* SrZnSiS4 [P31]: r2SCAN+rVV10 ΔH$_{f}$ -1.34 eV atom⁻¹
* Mg$_{3}$O$_{6}$Te [R-3], spin-restricted: r²SCAN ΔH$_{f}$ -2.34 eV atom⁻¹
* AuCa$_{2}$Pd$_{3}$ [R-3m]: MACE-MPA-0 (machine-learned potential) ΔH$_{f}$ -0.74 eV atom⁻¹
* In2SeS [R3m]: optB88-vdW (remark: doubtful: it includes the strain energy of another functional's geometry) ΔH$_{f}$ -0.53 eV atom⁻¹
* As$_{4}$MgSn$_{2}$Zn [I-4]: rev-vdW-DF2 ΔH$_{f}$ -0.23 eV atom⁻¹
* CrPa$_{2}$Si$_{2}$ [C2/c]: r²SCAN ΔH$_{f}$ -0.40 eV atom⁻¹
* InSe$_{2}$Y [R-3m]: WC ΔH$_{f}$ -1.30 eV atom⁻¹
* rock-salt BrLi: PBE+D3 ΔH$_{f}$ -1.60 eV atom⁻¹; vs observed: formation enthalpy -83.9 kcal/mol (NaCl type, 298 K)
* Ga$_{2}$Pb$_{2}$S$_{5}$ [Pbca]: r²SCAN ΔH$_{f}$ -0.78 eV atom⁻¹
* O$_{11}$Pr$_{2}$Te$_{4}$ [C2/c]: SCAN ΔH$_{f}$ -1.98 eV atom⁻¹
* Sr5Ca2Hf7(BO3)14 [P-1]: PBE0 ΔH$_{f}$ -3.08 eV atom⁻¹
* MgAs2 [I4122]: LDA (remark: doubtful: it includes the strain energy of another functional's geometry) ΔH$_{f}$ -0.31 eV atom⁻¹
* FeNi$_{9}$Sn$_{2}$ [Immm]: GGA-PBEsol ΔH$_{f}$ -0.13 eV atom⁻¹
* NiPd$_{2}$RuSi$_{4}$ [Pm]: LDA ΔH$_{f}$ -0.60 eV atom⁻¹
* fergusonite NbO$_{4}$Y: HSE06 ΔH$_{f}$ -3.30 eV atom⁻¹
* CaScAu2 [P4/mmm]: r²SCAN ΔH$_{f}$ -0.80 eV atom⁻¹